Simulation summary

SrSnH₆ in R3̄ by r2SCAN → unit cell volume (hexagonal axes) 273.9 Å³, number of atoms in the cell 24, volume per atom 11.41 Å³
CeCo₃B₂ in P6/mmm by HSE06+D3 → unit cell volume (Z = 1) 65.10 Å³